Calculated properties

| compound | space group | experiment | functional | result |
|---|---|---|---|---|
| Mg2Mo3O8 | P3m1 | - | DFT-r2SCAN | density ρ 5.35 g cm⁻³; atomisation energy per atom 5.67 eV atom⁻¹ |
| LiMnP | P4/nmm | density 3.05 g/cm³ (LiMnP type, measured density) | DFT-r2SCAN | density ρ 3.14 g cm⁻³; signed distance to the hull of all other phases (positive above) -109 meV per atom; atomisation energy per atom 3.50 eV atom⁻¹ |
| K$_2$PtBr$_6$ | R$\bar{3}$ | K2PtBr6 (Fm-3m): density 4.66 g/cm³ (297 K) | r2SCAN+rVV10 | density ρ 4.69 g cm⁻³; signed distance to the hull of all other phases (positive above) -91 meV per atom; atomisation energy per atom 3.02 eV atom⁻¹ |
| CrV$_2$O$_6$ | Pc | - | r2SCAN+U | density ρ 4.64 g cm⁻³; signed distance to the hull of all other phases (positive above) 27 meV per atom |
| LiNiIn$_2$ | Fm$\bar{3}$m | - | r2SCAN+rVV10 | density ρ 7.75 g cm⁻³; signed distance to the hull of all other phases (positive above) 15 meV per atom; atomisation energy per atom 3.23 eV atom⁻¹; electronic density of states at the Fermi level N(E$_F$) 0.24 per eV per atom |
| ZnTaO$_3$F | Amm2 | - | DFT-r2SCAN | density ρ 7.52 g cm⁻³; signed distance to the hull of all other phases (positive above) 19 meV per atom; atomisation energy per atom 5.86 eV atom⁻¹ |
| Lu$_3$H | R3m | - | DFT-PBE | density ρ 9.56 g cm⁻³; signed distance to the hull of all other phases (positive above) 44 meV per atom; atomisation energy per atom 3.90 eV atom⁻¹; electronic density of states at the Fermi level N(E$_F$) 0.78 per eV per atom |
| LiSr$_2$Be$_2$N$_3$ | C2/c | - | r2SCAN+rVV10 | density ρ 3.75 g cm⁻³; signed distance to the hull of all other phases (positive above) 52 meV per atom; atomisation energy per atom 4.45 eV atom⁻¹ |
| Y$_3$Sn$_2$Ge$_3$ | Cmcm | - | r2SCAN+rVV10 | density ρ 6.43 g cm⁻³; signed distance to the hull of all other phases (positive above) 4 meV per atom; atomisation energy per atom 4.81 eV atom⁻¹; electronic density of states at the Fermi level N(E$_F$) 0.44 per eV per atom |
| LiZnP | P6$_3$mc | - | DFT-PBEsol | density ρ 3.90 g cm⁻³ |
| Cs5AuP2 | R-3m | - | r2SCAN+rVV10 | density ρ 5.21 g cm⁻³; signed distance to the hull of all other phases (positive above) -24 meV per atom; atomisation energy per atom 2.34 eV atom⁻¹ |
| Heusler ScPd2Al | Fm-3m | - | DFT-r2SCAN | density ρ 7.41 g cm⁻³; signed distance to the hull of all other phases (positive above) -34 meV per atom; atomisation energy per atom 4.92 eV atom⁻¹; electronic density of states at the Fermi level N(E$_F$) 0.46 per eV per atom |
| Sr$_2$CuSi | P6$_3$/mmc | - | r2SCAN+rVV10 | density ρ 3.55 g cm⁻³; atomisation energy per atom 3.56 eV atom⁻¹; electronic density of states at the Fermi level N(E$_F$) 0.659 per eV per atom |
| VBiAl$_2$O$_6$ | R3 | - | DFT-PBE | density ρ 6.394 g cm⁻³; mean NN distance 1.955 Å; length of lattice vector a 5.222 Å; unit-cell parameter c 13.52 Å; average V-site bond length (6 nearest neighbors) 2.076 Å |
| CuIn3Sb2Se2 | P-4m2 | - | r2SCAN+rVV10 | density ρ 5.76 g cm⁻³; signed distance to the hull of all other phases (positive above) 56 meV per atom; atomisation energy per atom 3.20 eV atom⁻¹ |
| La2RhAu | Amm2 | - | DFT-r2SCAN | density ρ 9.32 g cm⁻³; atomisation energy per atom 5.02 eV atom⁻¹; electronic density of states at the Fermi level N(E$_F$) 0.60 per eV per atom |
| CsLuTe$_2$ | I4/mcm | - | r2SCAN+rVV10 | density ρ 5.71 g cm⁻³; signed distance to the hull of all other phases (positive above) 173 meV per atom; atomisation energy per atom 4.00 eV atom⁻¹ |
| CsSb$_4$F$_{13}$ | I$\bar{4}$ | - | DFT-r2SCAN | density ρ 4.59 g cm⁻³; signed distance to the hull of all other phases (positive above) -6 meV per atom; atomisation energy per atom 3.83 eV atom⁻¹ |
| BaBe2As2 | P-3m1 | - | DFT-r2SCAN | density ρ 4.90 g cm⁻³; atomisation energy per atom 3.74 eV atom⁻¹ |
| SnGe2O6 | P42/mnm | - | DFT-PBEsol | density ρ 6.44 g cm⁻³ |
| Mg2Be2TiN4 | R-3m | - | DFT-r2SCAN | density ρ 3.67 g cm⁻³; signed distance to the hull of all other phases (positive above) 4 meV per atom; atomisation energy per atom 5.24 eV atom⁻¹ |
| Lu2CrO6 | Ccce | - | DFT-r2SCAN | density ρ 7.71 g cm⁻³; signed distance to the hull of all other phases (positive above) 17 meV per atom; atomisation energy per atom 6.19 eV atom⁻¹ |
| TiSnO3 | R3m | - | r2SCAN+rVV10 | density ρ 5.72 g cm⁻³; signed distance to the hull of all other phases (positive above) 99 meV per atom; atomisation energy per atom 5.88 eV atom⁻¹ |
| Sr$_3$BiMnF$_5$ | P4/nmm | - | DFT-r2SCAN | density ρ 5.47 g cm⁻³; signed distance to the hull of all other phases (positive above) 14 meV per atom; atomisation energy per atom 4.83 eV atom⁻¹ |